Calculations on F(O) in orthorhombic ZnGaAlO4 in Imma, no. 74 (8h site at (0, 0.03, 0.24)) with r2SCAN with HSE06 band edges yield a (0/1+) CTL above the VBM of 5.05 eV and a (0/1+) CTL below the CBM of 0.05 eV.

Calculations on the Vac(O)–C(O) complex in bixbyite In2O3 with PBE0 (remark: C_O–v_O(+8) may not be converged; C_O–v_O(+6) may not be converged; the host may rearrange around C_O–v_O(+8)) yield a (6+/8+) CTL above the VBM of 1.16 eV.

With HSE06 hybrid DFT, we obtain for As(S) in monoclinic Rb6InP3S14 in C2/c, no. 15 (crystallographic site 8f, atomic coordinates (0.13, 0.39, 0.24)) a (0/1+) CTL above the VBM of 0.78 eV, a (0/1+) CTL below the CBM of 2.28 eV, a (1−/0) CTL above the VBM of 1.80 eV and a (1−/0) CTL below the CBM of 1.26 eV.

Calculations on Vac(Mg) in orthorhombic MgSn2O5 in Cmcm, no. 63 with HSE06 hybrid DFT yield a (0/1+) CTL above the VBM of 1.72 eV, a (0/1+) CTL below the CBM of 1.89 eV, a (2−/0) CTL above the VBM of 2.23 eV and a (2−/0) CTL below the CBM of 1.37 eV.

Calculations on F(i) in 2H-MoS2 in P63/mmc, no. 194 with HSE06 hybrid DFT yield a (1−/1+) CTL above the VBM of 0.28 eV and a (1−/1+) CTL below the CBM of 1.17 eV.

Calculations on Cl(O) in monoclinic LaY7O12 in C2/c, no. 15 (crystallographic site 8f, atomic coordinates (0.13, 0.36, 0.03)) with HSE06 hybrid DFT yield a (0/1+) CTL above the VBM of 4.64 eV, a (0/1+) CTL below the CBM of 0.93 eV, a (1−/0) CTL above the VBM of 5.28 eV and a (1−/0) CTL below the CBM of 0.29 eV.

Calculations on Vac(Ba) in monoclinic Ba2TiOF6 in Cc, no. 9 (at (0, 0.12, 0), Wyckoff 4a) with r2SCAN with HSE06 band edges (remark: further charges may be stable) yield a (1+/2+) CTL above the VBM of 0.75 eV, a (1+/2+) CTL below the CBM of 5.11 eV, a (2−/1−) CTL above the VBM of 2.42 eV and a (2−/1−) CTL below the CBM of 3.44 eV.

With DD-RSH-CAM, we obtain for H(i) in α-CaSiO3 in C2/c, no. 15 a (1−/1+) CTL above the VBM of 6.16 eV and a (1−/1+) CTL below the CBM of 2.77 eV.

With DD-RSH-CAM, we obtain for Vac(S) in chalcopyrite AgInS2 in I-42d, no. 122 (remark: further charges may be stable) a (0/2+) CTL above the VBM of 0.92 eV and a (0/2+) CTL below the CBM of 1.13 eV.

Calculations on Vac(O) in perovskite LaInO3 (4c site (0.46, 0.25, 0.61)) with DD-RSH-CAM (remark: further charges may be stable) yield a (1+/2+) CTL above the VBM of 3.43 eV, a (1+/2+) CTL below the CBM of 1.85 eV, a (0/1+) CTL above the VBM of 3.60 eV and a (0/1+) CTL below the CBM of 1.68 eV.

Calculations on S(i) in monoclinic Mg5CdS6 in C2/m, no. 12 with r2SCAN with HSE06 band edges yield a (1+/2+) CTL above the VBM of 0.08 eV, a (1+/2+) CTL below the CBM of 2.98 eV, a (0/1+) CTL above the VBM of 0.50 eV and a (0/1+) CTL below the CBM of 2.57 eV.

With r2SCAN+rVV10 with HSE06 band edges, we obtain for La(Hg) in tetragonal CsLiHgTe2 in I-4m2, no. 119 a (0/1+) CTL above the VBM of 1.49 eV and a (0/1+) CTL below the CBM of 0.01 eV.